DFT results

r2SCAN predicts that SnAu4CuMg2 in No. 166 has a reflectivity at 450 nm of 72 %, a reflectivity at 550 nm of 75 %, a reflectivity at 633 nm of 73 % and a reflectivity at 650 nm of 73 %.
r2SCAN+rVV10 gives La5Sb3Br in P63/mcm a reflectivity at 450 nm of 37 %, a reflectivity at 550 nm of 30 %, a reflectivity at 633 nm of 26 % and a reflectivity at 650 nm of 27 %.
r2SCAN predicts that Nb5GeB2 in I4/mcm has a reflectivity at 450 nm of 47 %, a reflectivity at 550 nm of 52 %, a reflectivity at 633 nm of 52 % and a reflectivity at 650 nm of 53 %.
r2SCAN gives MgZrAuZn in F-43m a reflectivity at 450 nm of 43 %, a reflectivity at 550 nm of 47 %, a reflectivity at 633 nm of 51 % and a reflectivity at 650 nm of 52 %.
r2SCAN gives Au2Cu5Rh in No. 139 a reflectivity at 450 nm of 59 %, a reflectivity at 550 nm of 66 %, a reflectivity at 633 nm of 69 % and a reflectivity at 650 nm of 70 %.
r2SCAN gives NbSc3 in No. 139 a reflectivity at 450 nm of 55 %, a reflectivity at 550 nm of 53 %, a reflectivity at 633 nm of 59 % and a reflectivity at 650 nm of 60 %.
r2SCAN gives Mg2AgBi in P4/mmm a reflectivity at 450 nm of 74 %, a reflectivity at 550 nm of 72 %, a reflectivity at 633 nm of 76 % and a reflectivity at 650 nm of 77 %.
r2SCAN predicts that Zn2Ti8C3N3 in No. 164 has a reflectivity at 450 nm of 48 %, a reflectivity at 550 nm of 50 %, a reflectivity at 633 nm of 51 % and a reflectivity at 650 nm of 51 %.
r2SCAN gives PtRh2Mg2Sc5 in No. 127 a reflectivity at 450 nm of 48 %, a reflectivity at 550 nm of 52 %, a reflectivity at 633 nm of 58 % and a reflectivity at 650 nm of 59 %.
r2SCAN predicts that In2AuPd in No. 164 has a reflectivity at 450 nm of 57 %, a reflectivity at 550 nm of 67 %, a reflectivity at 633 nm of 70 % and a reflectivity at 650 nm of 71 %.
r2SCAN predicts that W2Ir9Pd in P4/mmm has a reflectivity at 450 nm of 67 %, a reflectivity at 550 nm of 70 %, a reflectivity at 633 nm of 67 % and a reflectivity at 650 nm of 67 %.
r2SCAN gives Ga4NiBa in No. 51 a reflectivity at 450 nm of 58 %, a reflectivity at 550 nm of 57 %, a reflectivity at 633 nm of 55 % and a reflectivity at 650 nm of 54 %.
r2SCAN gives Mg6CaSr5 in No. 71 a reflectivity at 450 nm of 58 %, a reflectivity at 550 nm of 62 %, a reflectivity at 633 nm of 55 % and a reflectivity at 650 nm of 54 %.
r2SCAN predicts that AgMg5 in No. 8 has a reflectivity at 450 nm of 89 %, a reflectivity at 550 nm of 88 %, a reflectivity at 633 nm of 87 % and a reflectivity at 650 nm of 87 %.
r2SCAN predicts that NiCoP in No. 216 has a reflectivity at 450 nm of 44 %, a reflectivity at 550 nm of 52 %, a reflectivity at 633 nm of 57 % and a reflectivity at 650 nm of 58 %.
r2SCAN+rVV10 predicts that In2CuSe3S in No. 1 has a reflectivity at 450 nm of 29 %, a reflectivity at 550 nm of 19 %, a reflectivity at 633 nm of 15 % and a reflectivity at 650 nm of 15 %.